According to DFT (r2SCAN), LiSn in P2/m has a nearest-neighbour Sn–Sn distance of 2.98 Å and a minimum Li–Sn interatomic distance of 2.99 Å.
According to DFT (r2SCAN), SmCuSn in P63mc has a minimum Cu–Sn interatomic distance of 2.70 Å and a minimum Sm–Cu interatomic distance of 2.97 Å.
At the DFT (r2SCAN) level, CeNi2Sn in Pmma shows a nearest-neighbour Ni–Ni distance of 2.53 Å, a minimum Ni–Sn interatomic distance of 2.58 Å and a minimum Ce–Ni interatomic distance of 2.66 Å.
At the r2SCAN+rVV10 level, tetragonal ZnAu₂SnTe₄ in I4̄2m, tetragonal shows a minimum Zn–Te interatomic distance of 2.66 Å, a minimum Au–Te interatomic distance of 2.71 Å and a minimum Sn–Te interatomic distance of 2.82 Å.
At the r2SCAN+rVV10 level, C8H8CuN2O6 in P21/c shows a minimum H–O interatomic distance of 1.02 Å, a minimum H–C interatomic distance of 1.09 Å, a minimum N–C interatomic distance of 1.15 Å, a minimum C–O interatomic distance of 1.25 Å and a minimum Cu–O interatomic distance of 1.91 Å.
According to DFT (r2SCAN), TbH3 in Fm-3m has a nearest-neighbour H–H distance of 2.24 Å and a minimum Tb–H interatomic distance of 2.24 Å.
According to r2SCAN+U+rVV10, Mn2RhI6 in C2/m has a minimum Rh–I interatomic distance of 2.66 Å and a minimum Mn–I interatomic distance of 2.82 Å.
At the DFT (r2SCAN) level, Na3CeSb2S6 in C2/m shows a minimum Sb–S interatomic distance of 2.77 Å, a minimum Ce–S interatomic distance of 2.85 Å and a minimum Na–S interatomic distance of 2.87 Å.